Simulation summary

compound  space group  case  functional  result
CaBiAlO4  C2/m  -  DFT (PBEsol)  maximum zone-centre vibrational frequency of the computational cell 757.5 1/cm
K2TaNbO6  R3  -  DFT (PBEsol)  maximum zone-centre vibrational frequency of the computational cell 773.6 1/cm; mixing enthalpy with respect to R-3 KNbO3 and R-3 KTaO3 0.991 meV per atom
InGaAl2P2Sb2  P2  -  HSE06 hybrid DFT  maximum zone-centre vibrational frequency of the computational cell 382.0 1/cm; mixing enthalpy with respect to P2221 InAlPSb and P2221 GaAlPSb 6.463 meV per atom
B2NAs  Pmn21  -  r2SCAN meta-GGA  maximum zone-centre vibrational frequency of the computational cell 974.8 1/cm
Ag2In2Zr2Te5Se  Pm  -  r2SCAN meta-GGA  maximum zone-centre vibrational frequency of the computational cell 204.0 1/cm; mixing enthalpy with respect to P21/m AgInZrTe3 and P21/m AgInZrSe3 3.982 meV per atom
CsRb3Se2  P-4m2  -  HSE06 hybrid DFT  maximum zone-centre vibrational frequency of the computational cell 106.6 1/cm
K2ZrTiO6  Cm  superlattice, 1/1 stacking  DFT (PBEsol)  maximum zone-centre vibrational frequency of the computational cell 929.0 1/cm
In2AlGaPAs3  Cm  -  MACE-MPA-0 (machine-learned potential)  maximum zone-centre vibrational frequency of the computational cell 375.4 1/cm; mixing enthalpy with respect to Fmm2 In2Al2PAs3 and Fmm2 In2Ga2PAs3 1.490 meV per atom